Computed values

Sc2SeS2 [Fdd2, orthorhombic] / DFT-PBEsol / mean distance from Se to its 4 nearest neighbours 2.661 Å